Computed values

We ran HSE06+D3(BJ) on OSSb2Se in C2/m and found that its unit-cell volume (20 atoms) is 423.3 Å³. We ran DFT-PBEsol on WRuNi<sub>2</sub> in I4/mmm and found that its conventional cell volume (8 atoms) is 98.93 Å³. We ran SevenNet-l3i5 (machine-learned potential) on Y<sub>2</sub>NiPdAs<sub>2</sub> in Pmc2<sub>1</sub> and found that its unit-cell volume is 233.8 Å³ and its number of atoms in the cell is 12. When ReWMo2O12 in Imm2 is calculated with PET-MAD-S 1.6 (machine-learned potential), the unit cell volume is 443.7 Å³ and the number of formula units Z is 2. We ran PET-OMat-S+D3(BJ) (machine-learned potential) on gamma-Si3N4 in Fd-3m and found that its conventional cell volume is 462.9 Å³ and its number of formula units Z is 8. We ran DFT-r2SCAN on ordered ZnGa<sub>2.5</sub>Al<sub>2.5</sub> in C2/m and found that its unit cell volume is 413.3 Å³ and its number of atoms in the cell is 24. We ran PET-MAD-S 1.6 (machine-learned potential) on Na2RaSnSe4 in I-42m and found that its volume of the conventional unit cell is 504.3 Å³ and its number of formula units Z is 2. When Rb<sub>2</sub>Ra<sub>2</sub>S<sub>3</sub> in C2/m is calculated with r²SCAN+D4, the unit cell volume (14 atoms) is 603.5 Å³ and the volume per atom is 43.11 Å³. When 1T-PtSe<sub>2</sub> is calculated with optB88-vdW, the volume of the unit cell is 64.11 Å³ and the number of formula units Z is 1. When hexagonal YH<sub>3</sub>O<sub>3</sub> in P6<sub>3</sub>/m is calculated with DFT-HSE06, the unit cell volume (Z = 2) is 120.7 Å³. We ran DFT-PBEsol on SnPb<sub>5</sub>C<sub>4</sub>Ge<sub>2</sub> in P1 and found that its conventional cell volume is 261.1 Å³ and its number of atoms in the cell is 12. When CaLa<sub>2</sub>Zn in P4/mmm is calculated with rVV10+U, the conventional cell volume (Z = 1) is 132.2 Å³. When marcasite-type NiSe2 in Pnnm is calculated with DFT (LDA), the volume of the conventional unit cell is 101.2 Å³ and the number of formula units Z is 2. We ran r²SCAN+D4 on YCl<sub>3</sub> in P6<sub>3</sub>/m and found that its unit-cell volume is 190.0 Å³ and its number of formula units Z is 2. When SnSi<sub>7</sub> in Amm2 is calculated with DFT-PBE, the unit cell volume is 354.1 Å³ and the number of formula units Z is 2. We ran r²SCAN+rVV10 on RbHgBr3 in P4/mmm and found that its volume of the conventional unit cell is 158.9 Å³, its number of formula units Z is 1 and its volume per atom is 31.78 Å³. When Y<sub>2</sub>O<sub>2</sub>(CN<sub>2</sub>) in P-3m1 is calculated with DFT-r2SCAN, the unit cell volume (7 atoms) is 97.37 Å³ and the volume per atom is 13.91 Å³. When Fe<sub>6</sub>IrSi in R-3m is calculated with DFT-HSE06, the conventional cell volume (hexagonal axes) is 305.4 Å³, the number of formula units Z is 3 and the volume per atom is 12.72 Å³. We ran MACE-MPA-0 (machine-learned potential) on AlNbC<sub>2</sub> in R-3m and found that its unit-cell volume (hexagonal axes, Z = 3) is 129.2 Å³ and its volume per atom is 10.76 Å³. We ran DFT-PBEsol on rock-salt LiBr in Fm-3m and found that its unit cell volume (8 atoms) is 158.4 Å³ and its volume per atom is 19.80 Å³. When La<sub>2</sub>V<sub>2</sub>C<sub>3</sub> in C2/m is calculated with DFT-r2SCAN, the cell volume (Z = 2) is 224.0 Å³. When SnPbSe<sub>2</sub> in P4/mmm is calculated with DFT-r2SCAN, the conventional cell volume is 113.5 Å³ and the number of formula units Z is 1. When Ba<sub>2</sub>Sr<sub>2</sub>SiGe in P-4m2 is calculated with DFT-r2SCAN, the cell volume is 241.9 Å³ and the number of formula units Z is 1. When Fe7Ga in Fm-3m is calculated with r²SCAN+rVV10, the cell volume is 385.5 Å³ and the number of formula units Z is 4.